DFT results

* In2WO6 (Pbcn, No. 60): DFT (r2SCAN) net magnetic moment per formula unit 0.00 μB
* Sr8NiPd2 (C2/m, No. 12): r2SCAN+rVV10 net magnetic moment per formula unit 0.38 μB
* scheelite-type NaNdMo2O8: DFT (r2SCAN) (remark: 4f moments left out) net magnetic moment per formula unit 0.00 μB
* OsCu48Sn15 (Fmm2, No. 42): DFT (r2SCAN) net magnetic moment per formula unit 0.00 μB
* LiGe2N3 (Cmc21, No. 36): hybrid DFT (HSE06) net magnetic moment per formula unit 0.00 μB
* KLa5Zn2Ge2O6 (P-3m1): DFT (r2SCAN) net magnetic moment per formula unit 0.00 μB
* nitratine (NaNO3) (R-3c): DFT-PBE net magnetic moment per formula unit 0.00 μB
* TiWMoCo (Imm2, No. 44): hybrid DFT (HSE06) (remark: another spin order may be lower) net magnetic moment per formula unit 1.56 μB